Q: What does r2SCAN and HSE06 give for monoclinic yttrium ruthenium oxide (YRuO₄) (space group P2₁/c, #14)?
A: The low-frequency dielectric constant is 31.1.

Task: estimate the r2SCAN result for rhombohedral Sc₂HfZr₄ intermetallic (space group R3m, #160).
Answer: net magnetic moment μ 0.04 μB per atom

Task: estimate the r2SCAN+rVV10 result for Sn-terminated Ti₂SnC (0001) (211 MAX type) covered by Cr (110).
Answer: separation work 3.23 J/m2, work of adhesion (lesser of the work of separation and twice the metal surface energy) 3.23 J/m2, angle of contact 88.2 ° and interface distance d_int 2.38 angstrom

Task: estimate the r2SCAN+rVV10 result for orthorhombic strontium indium phosphide (Sr₃InP₃) (space group Cmce, #64).
Answer: electron DOS effective mass 0.55 m₀, effective density of states in the conduction band at 300 K 1e+19 per cm³, energy difference between the first and second conduction bands 0.48 eV, effective hole mass 0.81 m₀, mdh* 0.98 m₀ and hole effective density of states (Nv) at 300 K 2.4e+19 per cm³

Task: estimate the r2SCAN result for the (010) surface of monoclinic diyttrium triselenide (space group C2/c, #15) (12.0 Å film).
Answer: conduction band minimum below the vacuum level 3.46 eV

Task: estimate the r2SCAN result for rhombohedral lanthanum iridium gold nitride (La₈Ir₃Au₃N) (space group R3̄m, #166).
Answer: interband contribution to ε2 at 3 eV 11 and interband contribution to ε2 at 5 eV 7.7

Q: What does r2SCAN+rVV10 give for tetragonal AgCuGaInTe₄ (space group I4̄, #82)?
A: The electric field gradient (EFG) Vzz at indium nuclei is 1.69 ×10²¹ V/m², the η of the EFG at In is 0.00, the In quadrupolar coupling magnitude is 31.5 MHz, the highest In NQR frequency is 5.26 MHz, the electric field gradient (EFG) Vzz at gallium nuclei is -0.52 ×10²¹ V/m² and the η of the EFG at Ga is 0.00.

Q: What does r2SCAN+rVV10 give for P42/mnm MnF2(110) on P-4m2 InGaSb2(100) [zincblende (110)]?
A: The ideal work of separation (W_sep) is 0.434 J/m2, the d_min (film–substrate) is 2.00 angstrom and the interfacial dipole shift is 0.842 eV.